Calculated properties

According to r2SCAN meta-GGA, BaMgAu2 in R-3m has a ΔHf of -0.7 eV per atom.
According to r2SCAN+rVV10, Ru2O2(SO4) in P2/c has a ΔHf of -1.0 eV per atom.
At the SevenNet-0 (machine-learned potential) level, Ru2PdSi2 in P4/mbm shows a ΔHf of -0.6 eV per atom.
At the r2SCAN+rVV10 level, BeGeN2 in I-42d shows a ΔHf of -0.8 eV per atom.
At the r2SCAN meta-GGA level, RbKNaSb in P63mc shows a ΔHf of -0.6 eV per atom.
According to DFT (PBEsol), CsCuS in Cmcm has a ΔHf of -0.8 eV per atom.
According to r2SCAN meta-GGA, PaNp2S3 in C2/m has a ΔHf of -2.0 eV per atom.
At the PET-MAD-S 1.6 (machine-learned potential) level, CsTlF2 in Amm2 shows a ΔHf of -2.4 eV per atom.
According to r2SCAN+rVV10, BaHI in P4/nmm has a ΔHf of -1.5 eV per atom.
According to r2SCAN+SOC, YCuBC in P4/nmm has a ΔHf of -0.5 eV per atom.
At the r2SCAN meta-GGA level, Mo7Cr in R-3m shows a ΔHf of 0.1 eV per atom.
At the PET-OMAD-S (machine-learned potential) level, Ta6NbWC4N4 in Fmm2 shows a ΔHf of -0.8 eV per atom.
According to r2SCAN meta-GGA, MgRhCuAu in Pmmm has a ΔHf of -0.3 eV per atom.
At the DFT (PBEsol) level, TiOsRuSi in F-43m shows a ΔHf of -0.8 eV per atom.
According to r2SCAN meta-GGA, CaFe4B4 in P42/n has a ΔHf of -0.3 eV per atom.
At the r2SCAN meta-GGA level, La3Rh4Sn4 in I-43m shows a ΔHf of -0.8 eV per atom.
According to PET-MAD-S 1.6 (machine-learned potential), LiLaPt2Al2 in P-3m1 has a ΔHf of -1.0 eV per atom.
According to r2SCAN meta-GGA, Pd13Al2 in C2/m has a ΔHf of -0.4 eV per atom.
At the r2SCAN meta-GGA level, Ba2LaIn3 in Cmmm shows a ΔHf of -0.6 eV per atom.
At the r2SCAN+U level, Li4MnTiW2O12 in P1 shows a ΔHf of -2.4 eV per atom.
At the revTPSS level, RbClO3 in R3m shows a ΔHf of -0.7 eV per atom. Experiment gives RbClO3 (R3m) a formation enthalpy of -392.4 kJ/mol (298 K).
At the HSE06 hybrid DFT level, Cu2B2S3Se in C2 (C2 site ordering, fraction of unlike pairs = 42%) shows a ΔHf of -0.4 eV per atom.
At the HSE06 hybrid DFT level, SrCu2SiSSe3 in P1 shows a ΔHf of -0.9 eV per atom.
According to r2SCAN+rVV10, NaCl-type YBi has a ΔHf of -1.1 eV per atom. As measured, it has a formation enthalpy of -44 kcal/mol (NaCl type).